{"compound": "zinc-blende ZnS", "space_group": "F-43m", "method": "Stillinger-Weber (force field)", "cell volume (8 atoms) [Å³]": 158.0}
{"compound": "monoclinic CrCl3·6H2O", "space_group": "C2/c", "method": "r2SCAN+U+rVV10", "cell volume (88 atoms) [Å³]": 903.8}
{"compound": "triclinic zinc pyrovanadate", "space_group": "P-1", "method": "r²SCAN", "unit cell volume [Å³]": 271.5, "number of atoms in the cell": 22}
{"compound": "tetragonal PbGeTe6", "space_group": "P4/mmm", "method": "MACE-MPA-0 (machine-learned potential)", "unit cell volume [Å³]": 257.0, "number of formula units Z": 1, "volume per atom [Å³]": 32.12}
{"compound": "dolomite-type MgCdC2O6", "space_group": "R-3", "method": "PBE", "unit cell volume (hexagonal axes) [Å³]": 322.4, "number of formula units Z": 3, "volume per atom [Å³]": 10.75}
{"compound": "rock-salt titanium nitride", "space_group": "Fm-3m", "method": "r²SCAN", "volume of the conventional unit cell [Å³]": 75.82, "number of atoms in the cell": 8, "volume per atom [Å³]": 9.478}
{"compound": "rock-salt ZrC", "space_group": "Fm-3m", "method": "PET-OMAD-S (machine-learned potential)", "cell volume (8 atoms) [Å³]": 101.7}
{"compound": "tetragonal LiSr2AsO", "space_group": "P4/mmm", "method": "SG4", "volume of the unit cell (5 atoms) [Å³]": 103.7}
{"compound": "RbMnFe2Cl8", "space_group": "C2/m", "method": "r2SCAN+U+rVV10", "unit cell volume [Å³]": 648.2, "number of atoms in the cell": 24}
{"compound": "tetragonal yttrium nickel aluminum germanide (Y2Ni3AlGe4)", "space_group": "P-4m2", "method": "MACE-MPA-0 (machine-learned potential)", "unit-cell volume (10 atoms) [Å³]": 167.1}
{"compound": "cubic potassium sodium antimonide (K2NaSb)", "space_group": "F-43m", "method": "r²SCAN", "unit cell volume [Å³]": 529.9, "number of formula units Z": 4, "volume per atom [Å³]": 33.12}
{"compound": "rhombohedral Sr-Ga-Al compound Sr4Ga2Al", "space_group": "R-3m", "method": "PBEsol", "volume of the conventional unit cell (hexagonal axes, 21 atoms) [Å³]": 680.1, "volume per atom [Å³]": 32.39}
{"compound": "BiMnO3", "space_group": "R3m", "method": "r²SCAN", "volume of the conventional unit cell (hexagonal axes) [Å³]": 189.6, "number of formula units Z": 3}
{"compound": "rhombohedral InSb2Te", "space_group": "R-3m", "method": "r2SCAN+rVV10", "conventional cell volume (hexagonal axes) [Å³]": 347.6, "number of formula units Z": 3, "volume per atom [Å³]": 28.97}
{"compound": "orthorhombic beryllium copper tin selenide (BeCu2SnSe4)", "space_group": "Ama2", "method": "PET-OMat-S (machine-learned potential)", "unit cell volume [Å³]": 710.7, "number of formula units Z": 4, "volume per atom [Å³]": 22.21}
{"compound": "tetragonal scandium nickel boride (ScNiB4)", "space_group": "I4/mmm", "method": "r²SCAN", "unit cell volume (48 atoms) [Å³]": 448.8}
{"compound": "tetragonal barium aluminum telluride (BaAl2Te4)", "space_group": "P4/nbm", "method": "r2SCAN+rVV10", "unit cell volume (14 atoms) [Å³]": 492.2}
{"compound": "trigonal Al2SeS", "space_group": "P3m1", "method": "PBE+D3(BJ)", "volume of the conventional unit cell (16 atoms) [Å³]": 366.3, "volume per atom [Å³]": 22.89}
{"compound": "NaLaTi2O6", "space_group": "P4/mmm", "method": "PW91", "unit-cell volume [Å³]": 119.6, "number of formula units Z": 1}
{"compound": "V", "space_group": "Im-3m", "method": "revPBE", "volume of the unit cell (2 atoms) [Å³]": 27.53, "volume per atom [Å³]": 13.77}
{"compound": "cubic Nd-Ni-Cd compound NdNi2Cd20", "space_group": "Fd-3m", "method": "r²SCAN", "conventional cell volume (Z = 8) [Å³]": 3768}
{"compound": "monoclinic LaTeSO6", "space_group": "C2/m", "method": "r2SCAN+rVV10", "unit-cell volume [Å³]": 538.6, "number of atoms in the cell": 36}
{"compound": "tetragonal bismuth dioxide", "space_group": "I41/amd", "method": "LDA", "unit cell volume (12 atoms) [Å³]": 207.5, "volume per atom [Å³]": 17.29}
{"compound": "orthorhombic Mn2Co2SiGe", "space_group": "Pmn21", "method": "PBEsol", "cell volume V [Å³]": 142.9, "number of formula units Z": 2}
{"compound": "BaGa2Te4", "space_group": "Cccm", "method": "vdW-DF-cx", "unit cell volume (28 atoms) [Å³]": 960.8}
{"compound": "omega-titanium", "method": "optB88-vdW", "conventional cell volume [Å³]": 50.38, "number of atoms in the cell": 3}
{"compound": "La2Au4AgSn3", "space_group": "P-4m2", "method": "PET-OMat-S (machine-learned potential)", "unit cell volume (Z = 1) [Å³]": 243.4}
{"compound": "cubic cesium rubidium iodide (Cs3RbI4)", "space_group": "Pm-3m", "method": "r2SCAN+rVV10", "cell volume (8 atoms) [Å³]": 438.6, "volume per atom [Å³]": 54.82}
{"compound": "zinc-blende TaN", "space_group": "F-43m", "method": "r²SCAN", "volume of the conventional unit cell [Å³]": 106.5, "number of atoms in the cell": 8, "volume per atom [Å³]": 13.31}
{"compound": "VPO5", "space_group": "C2/c", "method": "HSE06", "unit cell volume (28 atoms) [Å³]": 316.7, "volume per atom [Å³]": 11.31}
{"compound": "In4P3As", "space_group": "I-42m", "method": "GFN1-xTB (tight binding)", "unit cell volume (16 atoms) [Å³]": 430.6}
{"compound": "orthorhombic iridium germanide (IrGe4)", "space_group": "Ccce", "method": "PBEsol", "unit cell volume [Å³]": 341.5, "number of formula units Z": 4}